At the HSE06 level, interstitial Cu in Al–N glass (50 at.% Al and 50 at.% N) (avg. over sites) (remark: this method missed its lab check in oxides; a learned potential made the glass; only 3 of 6 sites gave a value) shows a vertical charge transition level above the VBM, charge 0 to -1 of 3.65 eV and a vertical charge transition level below the CBM, charge 0 to -1 of -0.09 eV.
According to HSE06, a W substitutional on Ti in Sr–Ti–O glass (20 at.% Sr, 20 at.% Ti and 60 at.% O) (avg. over sites) (remark: this method missed its lab check; a learned potential made the glass) has a vertical charge transition level above the VBM, charge +2 to +1 of 4.31 eV, a vertical charge transition level below the CBM, charge +2 to +1 of 0.45 eV, a vertical charge transition level above the VBM, charge +1 to +2 of 1.99 eV, a vertical charge transition level below the CBM, charge +1 to +2 of 2.81 eV, a vertical charge transition level above the VBM, charge 0 to +1 of 2.41 eV and a vertical charge transition level below the CBM, charge 0 to +1 of 2.39 eV.
At the HSE06 level, a Ge substitutional on Ga in In–Ga–Zn–O glass (14.3 at.% In, 14.3 at.% Ga, 14.3 at.% Zn and 57.1 at.% O) (avg. over sites) (remark: this method missed its lab check; a learned potential made the glass; only 2 of 6 sites gave a value) shows a vertical charge transition level above the VBM, charge -1 to 0 of 0.86 eV and a vertical charge transition level below the CBM, charge -1 to 0 of 1.92 eV.
At the HSE06 level, W on Si's site in amorphous Si3N4 (mean over sites) (remark: this method missed its lab check in oxides; a learned potential made the glass; often inside a band) shows a vertical charge transition level above the VBM, charge +1 to +2 of 0.11 eV and a vertical charge transition level below the CBM, charge +1 to +2 of 4.10 eV.
According to HSE06, a Mo substitutional on Zr in Zr–O glass (33.3 at.% Zr and 66.7 at.% O) (avg. over sites) (remark: this method missed its lab check; a learned potential made the glass) has a vertical charge transition level above the VBM, charge 0 to +1 of 1.83 eV, a vertical charge transition level below the CBM, charge 0 to +1 of 3.38 eV, a vertical charge transition level above the VBM, charge 0 to -1 of 4.82 eV, a vertical charge transition level below the CBM, charge 0 to -1 of 0.43 eV, a vertical charge transition level above the VBM, charge -1 to 0 of 2.51 eV and a vertical charge transition level below the CBM, charge -1 to 0 of 2.70 eV.
According to HSE06, interstitial Cu in Si–O glass (33.3 at.% Si and 66.7 at.% O) (avg. over sites) (remark: this method missed its lab check; a learned potential made the glass; HSE06 spreads holes too much in silica) has a vertical charge transition level above the VBM, charge 0 to -1 of 7.37 eV, a vertical charge transition level below the CBM, charge 0 to -1 of 0.12 eV, a vertical charge transition level above the VBM, charge -1 to 0 of 3.79 eV and a vertical charge transition level below the CBM, charge -1 to 0 of 3.70 eV.